Calculated properties

crystal	space group	functional	unit cell volume [Å³]	number of atoms in the cell	volume per atom [Å³]
rock-salt ScSe	Fm-3m	GGA-PBEsol	157.2	8	19.65